DFT results

## V12AlAs3 (Pmmm)
r2SCAN results
unscreened plasma energy of free electrons: 2.63 eV
least unscreened plasma energy over polarisations: 2.48 eV
lowest plasmon: 20.86 eV
sunlight absorbed by an opaque piece: 38 %
daylight through a 10 nm film: 14 %
width of hyperbolic range: 0.00 eV

## C5H6N4O (P21)
r2SCAN+rVV10 results
electron density of states mass: 4.6 m_e
effective density of conduction states at 300 K: 2.5e+20 per cm³
distance to the next conduction band: 0.00 eV
hole mass: 21 m_e
hole density of states mass: 10 m_e
effective density of valence states at 300 K: 8.4e+20 per cm³

## Hg2Cd2ZnSe5 (I-4m2)
r2SCAN+rVV10 results
remark: may be too low, without LO-TO splitting
highest phonon frequency: 215 cm-1

## BaNiP (Cmce)
r2SCAN results
permittivity at 633 nm (ε1): 2.3
permittivity at 633 nm (ε2): 9.6

## antiperovskite Ni3InN, (110) facet, outermost layer half a layer of Ni, subsurface NiInN
r2SCAN results
work function: 4.71 eV

## Cs2BaV3F12 (C2/m)
r2SCAN+U results
states at the Fermi level: 0.19 per eV per atom

## W2CrS4Se2 (P3m1), neutral antisite Se on the W sublattice (Se_W) (site 2 of 2), 36-atom supercell
r2SCAN+rVV10 results
remark: doubtful: the cells may be in different spin or electronic states, so their differences needn't come from the stated change
net spin moment of the cell: 8 μB
largest spin moment on one atom: 2.364 μB

## Sr2Sn (Pnma), Sn and Sr on each other's sites, charge: 0
r2SCAN results
energy to exchange two nearby atoms: 4.18 eV